First-principles data

Compound & Symmetry & Theory & Result \\
\hline
Ba2Ca3Bi4 & P21/c & r2SCAN+rVV10 & Bader volume averaged over Ba sites 31.3 Å^3; Bader volume averaged over Ca sites 16.1 Å^3; Bader volume averaged over Bi sites 52.4 Å^3 \\
Ba2ScAsS2O4 & I4/mmm & r2SCAN & volume 17 Å³/atom \\